Computed values

CuOI (Pna21)
functional: LDA
remark: doubtful: the gap is so narrow that the bands may be crossed or inverted
calculated min. direct gap: 0.177 eV